First-principles data

Compound & System & Theory & Remark & net spin moment at charge +1 [μB] \\
\hline
monoclinic zirconia & Mg_Zr–Cl_O pair & HSE06 & the host may rearrange around Cl_O–Mg_Zr(+1) & 0 \\